{"compound": "GeSi2", "space_group": "P-3m1", "system": "+1% biaxial strain in the (0001) plane", "method": "WC", "volume [Å^3/atom]": 21.3}